Calculations on orthorhombic CdSnSTe (space group Pmm2) (in the CdHgSTe lattice) with DFT-r2SCAN yield a lowest zone-center optical phonon frequency (negative if imaginary) of -46.61 cm-1. With DFT-PBEsol, we obtain for trigonal Mg2Cd4SeTe5 (space group P3m1) a lowest zone-center optical phonon frequency (negative if imaginary) of 18.55 cm-1. With rVV10, we obtain for trigonal InSiS3 (space group P-31m) (under biaxial strain of +1% in the (0001) plane, other dimensions fixed) a lowest zone-center optical phonon frequency (negative if imaginary) of 44.87 cm-1. With PET-OMAD-S (machine-learned potential), we obtain for hexagonal intermetallic MgAuBi (space group P63/mmc) a lowest zone-center optical phonon frequency (negative if imaginary) of 19.83 cm-1. Calculations on orthorhombic Si3C (space group Imm2) with GFN1-xTB (tight binding) yield a lowest zone-center optical phonon frequency (negative if imaginary) of 85.69 cm-1. Calculations on zinc-blende BP (uniaxial [110] strain of -1%) with DFT-r2SCAN yield a lowest zone-center optical phonon frequency (negative if imaginary) of 819.0 cm-1, an orientationally averaged electronic relative permittivity ε_r,∞ of 8.741 and a zero-frequency electronic refractive index (directional average) of 2.957. Experiment gives unstrained BP (F-43m) a refractive index of 3.26 (at 514.5 nm, 298 K, Brewster angle). Experiment gives unstrained BP (zincblende, F-43m) an electronic permittivity of 8.6. With DFT-r2SCAN, we obtain for hexagonal titanium arsenide (TiAs) (space group P-6m2) (under biaxial strain of -3% in the (0001) plane, other dimensions fixed) a lowest zone-center optical phonon frequency (negative if imaginary) of 274.4 cm-1. With DFT-r2SCAN, we obtain for monoclinic Al3PAsSb (space group Cm) a lowest zone-center optical phonon frequency (negative if imaginary) of 84.48 cm-1, a lattice thermal conductivity at 300 K, averaged over x, y and z of 36.73 W/(m·K) and a mean phonon thermal conductivity κ_ph at 300 K, excluding phonon-isotope scattering of 37.27 W/(m·K). Calculations on hexagonal zinc telluride (ZnTe) (space group P6422) (-1.2% equibiaxial strain in (11-20)) with DFT-PBEsol yield a lowest zone-center optical phonon frequency (negative if imaginary) of 45.62 cm-1. Calculations on CsRb2AsF6 (space group R3) with DFT-PBEsol yield a lowest zone-center optical phonon frequency (negative if imaginary) of 56.62 cm-1, an orientationally averaged electronic relative permittivity ε_r,∞ of 2.387, a zero-frequency electronic refractive index (directional average) of 1.545 and a n_e − n_o of -0.025. With DFT-PBEsol, we obtain for alpha-ThSi2-type LaGe2 (uniaxial [001] strain of +1%) a lowest zone-center optical phonon frequency (negative if imaginary) of 56.28 cm-1. Calculations on tetragonal nickel palladium germanide (Ni2PdGe) (space group P4/mmm) with DFT-HSE06 yield a lowest zone-center optical phonon frequency (negative if imaginary) of 80.36 cm-1. With DFT-PBEsol, we obtain for trigonal rubidium magnesium indium bromide (RbMgInBr6) (space group P312) a lowest zone-center optical phonon frequency (negative if imaginary) of 39.09 cm-1, an orientationally averaged electronic relative permittivity ε_r,∞ of 3.165, a zero-frequency electronic refractive index (directional average) of 1.779 and a n_e − n_o of -0.155. With HSE12s, we obtain for tetragonal titanium tantalum germanide (TiTaGe) (space group I4/mmm) a lowest zone-center optical phonon frequency (negative if imaginary) of 125.1 cm-1. Calculations on tetragonal SnGeO4 (space group I-4m2) with DFT-PBEsol yield a lowest zone-center optical phonon frequency (negative if imaginary) of 142.5 cm-1. With HSE12, we obtain for rhombohedral intermetallic Ag5Sn (space group R32) a lowest zone-center optical phonon frequency (negative if imaginary) of 65.36 cm-1. Calculations on rhombohedral B4PAs2Sb (space group R3m) (+1% equibiaxial strain in (11-20)) with SevenNet-l3i5 (machine-learned potential) yield a lowest zone-center optical phonon frequency (negative if imaginary) of 79.33 cm-1. Calculations on monoclinic Ti2SSe3 (space group Pm) (+3% strain along [100], no Poisson relaxation) with rVV10 yield a lowest zone-center optical phonon frequency (negative if imaginary) of -86.17 cm-1. With DFT-r2SCAN, we obtain for rhombohedral sodium ruthenium fluoride (NaRuF6) (space group R-3) (+1% equibiaxial strain in (0001)) (remark: doubtful: two programs disagree under PBEsol) a lowest zone-center optical phonon frequency (negative if imaginary) of 79.28 cm-1. Calculations on orthorhombic Cd2HgSTe2 (space group Imm2) with DFT-PBEsol yield a lowest zone-center optical phonon frequency (negative if imaginary) of 21.21 cm-1, a lattice thermal conductivity at 300 K, averaged over x, y and z of 1.200 W/(m·K) and a mean phonon thermal conductivity κ_ph at 300 K, excluding phonon-isotope scattering of 1.206 W/(m·K). With DFT-HSE06, we obtain for hexagonal intermetallic BaAu3Ag2 (space group P6/mmm) a lowest zone-center optical phonon frequency (negative if imaginary) of 31.46 cm-1. With DFT-PBEsol, we obtain for tetragonal intermetallic Ta4MoW5 (space group P4/mmm) a lowest zone-center optical phonon frequency (negative if imaginary) of 48.49 cm-1. With SevenNet-l3i5 (machine-learned potential), we obtain for monoclinic magnesium mercury nitride (Mg2HgN2) (space group C2/m) a lowest zone-center optical phonon frequency (negative if imaginary) of 44.62 cm-1. With PET-OMAD-S (machine-learned potential), we obtain for cubic intermetallic MgCd3 (space group Pm-3m) a lowest zone-center optical phonon frequency (negative if imaginary) of 72.18 cm-1. Calculations on tetragonal rubidium potassium rhenium oxide (RbK2ReO4) (space group I-4) (-0.8% equibiaxial strain in (001)) with DFT-r2SCAN yield a lowest zone-center optical phonon frequency (negative if imaginary) of 76.21 cm-1. With MACE-MPA-0 (machine-learned potential), we obtain for tetragonal LuCoBN (space group P4/nmm) a lowest zone-center optical phonon frequency (negative if imaginary) of 97.80 cm-1. With DFT-PBEsol, we obtain for MoN2 (space group P-6m2) a lowest zone-center optical phonon frequency (negative if imaginary) of 574.6 cm-1, a lattice thermal conductivity at 300 K, averaged over x, y and z of 156.3 W/(m·K), a κ_L perpendicular to c at 300 K of 146.9 W/(m·K) and a mean phonon thermal conductivity κ_ph at 300 K, excluding phonon-isotope scattering of 214.2 W/(m·K). Calculations on orthorhombic yttrium gallium oxide (Y3GaO6) (space group Cmc21) (at 4 GPa) with DFT-r2SCAN yield a lowest zone-center optical phonon frequency (negative if imaginary) of 94.72 cm-1. With DFT-PBEsol, we obtain for tetragonal yttrium osmium silver carbide (Y2OsAgC) (space group P4/mmm) a lowest zone-center optical phonon frequency (negative if imaginary) of 48.29 cm-1. With DFT-r2SCAN, we obtain for tetragonal scheelite BiVO4 (space group I41/a) a lowest zone-center optical phonon frequency (negative if imaginary) of 55.44 cm-1, an orientationally averaged electronic relative permittivity ε_r,∞ of 6.457, a zero-frequency electronic refractive index (directional average) of 2.541 and a n_e − n_o of -0.200. Experiment gives BiVO4 (phase not stated) a refractive index of 2.45 (at 670 nm, mean index). With SevenNet-0+D3(BJ) (machine-learned potential), we obtain for monoclinic Th3Te3H3IBr2 (space group Cm) a lowest zone-center optical phonon frequency (negative if imaginary) of 39.48 cm-1. Calculations on cubic hafnium tantalum arsenide (Hf3TaAs) (space group Pm-3m) with vdW-DF yield a lowest zone-center optical phonon frequency (negative if imaginary) of -84.20 cm-1.